Simulation summary

| Crystal | Space group | Method | Width of the photon-energy interval showing hyperbolic behaviour [eV] | C* (CIE L*C*h) | CIELAB L* | Color coordinate a* | CIE 1976 colour parameter b* | Minimum ħω_p over polarizations [eV] |
|---|---|---|---|---|---|---|---|---|
| Li7Lu2Ir3 | P4/mmm, no. 123 | DFT (r2SCAN) | 0.00 | 12 | 83 | 0.00 | 12 | 3.53 |